DFT results

Within r2SCAN meta-GGA, Y5Au2Bi (space group No. 140) is found to have a CIELAB lightness of 71, an a* value of 4, a CIELAB b* of 8 and a C* value in CIELAB color space of 9.